Within r2SCAN, SiO2 (Cc) (+1.6% biaxial strain in the (010) plane) is found to have a maximum distance from Si to its first-shell neighbors of 1.614 Å. Within r2SCAN, ZrPdSi (Pnma) (at 4 GPa) is found to have a maximum distance from Si to its first-shell neighbors of 2.814 Å and a relative volume change of -2.205 %.